Computed values

LiMnPaO5 [C2/c]; r2SCAN+U; volume of the unit cell 338.6 Å³; number of atoms in the cell 32
TiTa$_{2}$Nb$_{3}$ [P4/mmm]; r2SCAN meta-GGA; volume of the unit cell (Z = 1) 107.1 Å³
Ca$_{5}$Ni$_{3}$ [I4/mcm]; r2SCAN meta-GGA; volume of the unit cell (32 atoms) 788.5 Å³; volume per atom 24.64 Å³
C$_{6}$H$_{6}$Cl$_{2}$N$_{2}$OPd [P2$_{1}$/c]; r2SCAN+rVV10; volume of the unit cell 848.9 Å³; number of atoms in the cell 72; volume per atom 11.79 Å³
HgS [P6$_{3}$mc]; DFT (PBEsol); volume of the unit cell (8 atoms) 203.8 Å³
TiNbMo$_{4}$ [P-3m1]; DFT-LDA; volume of the unit cell (6 atoms) 91.89 Å³
WF$_{4}$ [P-1]; r2SCAN meta-GGA; volume of the unit cell 134.8 Å³; number of atoms in the cell 10
α-AlF3 [R-3c]; PET-OMat-S+D3(BJ) (machine-learned potential); volume of the unit cell (hexagonal axes, Z = 6) 265.1 Å³